Simulation summary

Fm-3m CsF(100) on P42/mnm SnO2(100) by r²SCAN+rVV10 → work of separation 0.186 J/m^2, minimum distance across the interface d_min 3.18 Å, interface dipole -0.309 eV